TM run on YAu5 (P6/mmm), at the lattice parameters of YZn5 finished: density of states within about 0.2 eV of the Fermi energy = 0.583 states/eV per atom
r²SCAN run on H-type La2Si2O7 (P-1), +1.6% uniaxial strain along [010] finished: calculated bandgap = 5.32 eV
r²SCAN run on Gd2CoGe2 (C2/m) finished: mean Bader atomic volume of gadolinium = 19.2 Å3, mean Bader atomic volume of cobalt = 15.7 Å3, mean Bader atomic volume of germanium = 24.0 Å3
r2SCAN+SOC run on V2NiAl (P4/mmm) finished: vanadium orbital moment m_orb for S ∥ c = -0.014 μ_B, orbital magnetic moment of vanadium with spins along the a axis = -0.010 μ_B
HSE run on RbCuF3 (I4/mcm) finished: calculated bandgap = 4.63 eV
r2SCAN+rVV10 run on Cu3C (R-3c) finished: cell volume per atom = 11.0 Å^3/atom
r²SCAN run on NiAs-type ScTe finished: cell volume per atom = 25.6 Å^3/atom
r²SCAN run on Na4P2S6 (C2/m) finished: dE_g/dP = 93.3 meV/GPa, calculated change in band gap per unit volumetric strain = -2.17 eV, calculated hydrostatic deformation potential of the lowest direct gap (dE/d ln V) = -0.39 eV, bulk modulus (K) = 23.3 GPa
r2SCAN and HSE06 run on PdRuF6 (R-3) finished: electronic dielectric constant = 3.30, ionic contribution to the dielectric constant = 2.35, refr. index = 1.82, linear birefringence = 0.074, reflectance in the transparent region below the gap = 0.084, electronic dipole polarizability = 10.9 Å³ per formula unit
the study of doping limits (r2SCAN, against HSE06's band edges) run on Ga2Al2GeO8 (C2/m) finished: upper limit of the Fermi level under n-type doping, measured down from the CBM = 1.16 eV, VBM-referenced Fermi energy at the hole-doping limit = 1.82 eV
r²SCAN run on Mg2Cd3SSe4 (R3m) finished: directionally averaged hole effective mass (harmonic mean) = 0.423 m₀
HSE run on Ba2Cu2O5 (Pna21), (011) surface, ending in Ba over O, from the bulk band edges finished: surface ionization energy = 4.49 eV